Calculated properties

[MACE-MPA-0 (machine-learned potential)] Sr2SnZrS2O4 in I4/m: conventional cell volume = 342.5 Å³, number of formula units Z = 2
[r²SCAN] Sr2UO5 in P21/c: unit cell volume = 520.3 Å³, number of atoms in the cell = 32
[r²SCAN] Na2Ir2SnC in Immm: volume of the unit cell (Z = 2) = 254.0 Å³
[BLYP+D3] zinc-blende ZnTe: unit-cell volume (Z = 4) = 237.3 Å³
[r2SCAN+rVV10] KMo3Te3F in P63/m: unit cell volume (16 atoms) = 396.0 Å³, volume per atom = 24.75 Å³
[MS2] Ni3TeO6 in R3: volume of the unit cell (hexagonal axes, 30 atoms) = 309.6 Å³, volume per atom = 10.32 Å³
[PBE+D3(BJ)] AlBAs2 in P-6m2: volume of the conventional unit cell (Z = 1) = 83.96 Å³, volume per atom = 20.99 Å³
[LAK] GeBiSbTe4 in I-4m2: unit-cell volume (Z = 2) = 493.5 Å³
[r²SCAN] SrCa(O2)2 in C2/m: unit cell volume = 155.5 Å³, number of formula units Z = 2, volume per atom = 12.96 Å³
[HSE06] Au2AgAl in P4/mmm: unit cell volume (4 atoms) = 67.14 Å³, volume per atom = 16.78 Å³
[PBE+rVV10L] rhombohedral Sb in R-3m: volume of the conventional unit cell (hexagonal axes) = 186.2 Å³, number of atoms in the cell = 6
[AM05] BaSrTi2O6 in Fm-3m: cell volume = 491.3 Å³, number of atoms in the cell = 40, volume per atom = 12.28 Å³
[PBE] Co2NiSi6 in I4/mmm: unit cell volume = 234.2 Å³, number of atoms in the cell = 18
[PBEsol] marcasite-type OsSb2: volume of the unit cell (Z = 2) = 127.8 Å³
[r2SCAN+U] BiCrUO6 in P-31c: volume of the unit cell = 248.2 Å³, number of formula units Z = 2, volume per atom = 13.79 Å³
[r2SCAN+rVV10] Cu2Cd3P10 in R3m: cell volume (hexagonal axes, Z = 3) = 858.1 Å³
[PET-OMATPES (a learned potential that was trained on r2SCAN), at its own relaxed structure and not DFT's] cubic Laves phase ScIr2: unit cell volume (24 atoms) = 400.6 Å³
[r²SCAN] Cu5Hg2Ga5Cl24 in P2: volume of the conventional unit cell (Z = 1) = 934.6 Å³
[r2SCAN+rVV10] CsAgPb2Cl6 in P1: unit cell volume (10 atoms) = 309.5 Å³
[PET-MAD-S 1.6 (machine-learned potential)] Bi6Sb3AsSe4 in P1: cell volume = 445.2 Å³, number of atoms in the cell = 14, volume per atom = 31.80 Å³
[r²SCAN] antifluorite Mg2Ge in Fm-3m: cell volume (Z = 4) = 256.6 Å³
[r²SCAN] V2SiO4 in Imma: cell volume = 565.0 Å³, number of atoms in the cell = 56, volume per atom = 10.09 Å³
[PET-OMat-S (machine-learned potential)] TaTiN2 in Cmc21: conventional cell volume (16 atoms) = 165.7 Å³, volume per atom = 10.35 Å³
[r2SCAN+rVV10] Mg5Hg4Sb in P4/mmm: cell volume (Z = 1) = 209.4 Å³
[r2SCAN+D3(BJ)] In3GaTeS3 in Pm: cell volume V = 199.7 Å³, number of atoms in the cell = 8, volume per atom = 24.97 Å³
[PBEsol] Rb2NbO3F in I4mm: cell volume V (Z = 2) = 229.2 Å³
[r²SCAN] TiAgAl6 in P-6m2: unit-cell volume = 130.1 Å³, number of atoms in the cell = 8
[PBEsol] Ta2Cr3C2N3 in P3m1: unit cell volume = 91.76 Å³, number of formula units Z = 1
[PET-OMat-S (machine-learned potential)] NaNdSe2 in R-3m: unit cell volume (hexagonal axes) = 334.6 Å³, number of formula units Z = 3, volume per atom = 27.88 Å³
[r²SCAN] SrHfAs2 in R-3m: unit-cell volume (hexagonal axes, 12 atoms) = 295.6 Å³
[SG4] MgZr2Ga in P4/mmm: unit cell volume (4 atoms) = 77.80 Å³
[rSCAN] δ-Pd2Al3: unit cell volume (Z = 1) = 79.40 Å³, volume per atom = 15.88 Å³